{"compound": "low-temperature La2WO6", "method": "DFT (r2SCAN)", "u_rms(La) along a at 298 K [Å]": 0.080, "√⟨u_b²⟩ of La at 298 K [Å]": 0.097, "rms displacement of La along c at 298 K [Å]": 0.080, "u_rms(W) along a at 298 K [Å]": 0.067, "√⟨u_b²⟩ of W at 298 K [Å]": 0.067, "rms displacement of W along c at 298 K [Å]": 0.063}